DFT results

FeNiSi (space group Pnma), double counting: fixed, bands: r2scan, kelvin: 600 | r²SCAN+DMFT at 600 K with a fixed double counting | smaller of the magnetic-ion shares of the valence and conduction band edge states in DMFT, taken as 0 when no gap exists or a wide band sets it: 0.00 %
Tb2HfS5 (space group Pnma, #62) | r2SCAN meta-GGA | formation energy from the elements: -2.19 eV per atom
Cs2LaPd5As2 (space group Cmcm, #63) | r2SCAN meta-GGA | mean atomic volume: 25.2 Å³/atom
Y3Bi2Te (space group P-3m1, #164) | r²SCAN+rVV10 | interband ε_2 averaged over 800–2500 nm: 2.7